First-principles data

crystal  space group  system  theory  remark  result
BaIr4Bi12  Im-3  -  r²SCAN+rVV10  -  ε_2^inter(3 eV) 17; ε_2^inter(5 eV) 7.5
Zn₃O₂Te  P1  -  r²SCAN+rVV10  -  theoretical energy gap 0.00 eV
cubic tripotassium antimonide  -  H in an interstitial position  r²SCAN+rVV10 with HSE06 band edges  -  no. of unpaired e⁻ (charge +1) 0.00; no. of unpaired e⁻ (charge 0) 1; no. of unpaired e⁻ (charge -1) 0.00
Hf2PdPtSn2  Pm  119Sn Mössbauer spectrum  r2SCAN  -  average isomer shift relative to CaSnO₃ or SnO₂ 1.46 mm/s
Ag₃In(PO₄)₂  C2/m  hole-type charge carriers  HSE06+SOC  -  Seebeck coefficient (1e+18 cm⁻³ doping, 900 K) 787 μV/K; Seebeck coefficient (1e+19 cm⁻³ doping, 900 K) 589 μV/K; Seebeck coefficient (1e+20 cm⁻³ doping, 900 K) 390 μV/K; Seebeck coefficient (1e+21 cm⁻³ doping, 900 K) 188 μV/K
Ca₆SiO₈  Fm3̄m  -  r2SCAN  -  modulus of rigidity 80 GPa; Young modulus 197 GPa
Li₄AsN₃  Ibca  -  r2SCAN  -  modulus of rigidity 79 GPa; Young modulus 186 GPa
Mg3Cd2Zn3Se8  Pm  P substituting for Se (site 7 of 8), 1 in 16  r2SCAN  doubtful: the moment doesn't fit the electron count, so bands are partly filled on this k-mesh  total spin magnetic moment of the cell 0.779 Bohr magnetons; largest atomic spin magnetic moment 0.351 Bohr magnetons
Bi(0001) (R3̄m)/Cu(111) (Fm3̄m)  -  -  r²SCAN+rVV10  -  interfacial work of separation 1.23 J m-2; shortest interatomic distance across the interface 2.62 Å; work function difference (Bi minus Cu) -0.77 eV
CuNb3O8  P21/c  Mg on Cu's site  r²SCAN with HSE06 band edges  further charges may be stable  ε(+/0) − E_v 1.51 eV; donor ionization energy (+/0) 0.26 eV
C₈H₂₆Al₂N₄  P1̄  4.5 GPa  evGW0@r²SCAN  -  theoretical E_g^dir 6.494 eV
Y₂PdZn  P2₁/m  -  r2SCAN  -  ε_2^inter(0.5 eV) 62; ε_2^inter(0.75 eV) 52; ε_2^inter(1 eV) 43; ε_2^inter(1.25 eV) 31; ε_2^inter(1.5 eV) 21; ε_2^inter(2 eV) 12